First-principles data

r2SCAN+rVV10 run on cesium lithium indium chloride Cs₂LiInCl₆ [R3̄m] finished: Pugh's ductility index (B/G) = 1.75, compressional wave velocity = 3.36 km s⁻¹, S-wave velocity VS = 1.92 km s⁻¹, average speed of sound = 2.13 km s⁻¹, ΘD = 211 K, κL,min = 0.44 W m-1 K-1
DFT (r2SCAN) run on sodium cadmium aluminum sulfide NaCd₂AlS₄ [I4̄2m] finished: conduction-band density-of-states effective mass = 0.24 mₑ, effective density of states in the conduction band at 300 K = 2.9e+18 cm^-3, gap to the next-higher conduction band = 1.52 eV, hole effective mass = 1.1 mₑ, mdh* = 1.6 mₑ, valence-band effective DOS at 300 K = 5.2e+19 cm^-3
hybrid DFT (HSE06) run on Ca6Se5S [C2/m] finished: computed smallest direct gap = 3.73 eV, computed electronic band gap Eg with SOC included = 2.88 eV, computed direct band gap with SOC = 3.62 eV
hybrid DFT (HSE06) run on Sr2Sb2O2Se3 [C2/m], N on O's site (remark: By its imaginary polar vibration the perfect crystal would distort at 0 K, and these numbers are for the undistorted form) finished: E(0/-1) - E_VBM = 0.00 eV, E_CBM - E(0/-1) = 1.16 eV
HSE06 + spin-orbit coupling run on ytterbium magnesium antimonide YbMg₂Sb₂ [P3̄m1], holes finished: maximum PF/τ at 300 K with a Seebeck coefficient of at least 100 μV/K in magnitude = 1.9 ×10¹⁰ W/(m K² s)
DFT (r2SCAN) run on sodium tantalum nitride NaTa₃N₅ [Cmcm] finished: magnetic moment per atom = 0.00 μB per atom
rVV10 run on Zr3TaSe7Te [Cm], sheet, 1 layer finished: vacuum work function = 5.09 eV
DFT (r2SCAN) run on holmium scandium hafnium boride Ho₂ScHfB₈ [P6/mmm] finished: bulk elastic modulus = 198 GPa